RuCoNiAl3 [P4mm], +2% biaxial strain in the (110) plane by rMS-RPBEl → density of states N(E) averaged over approximately E_F ± 0.2 eV 0.360 states/eV per atom, strain energy E_s 11.53 meV per atom, average in-plane stress (tensile positive) 7.298 GPa
Au2ZrGe [P4/mmm] by DFT-r2SCAN → hyperbolic bandwidth 0.00 eV, mean imaginary part of the interband dielectric function from 800 to 2500 nm 41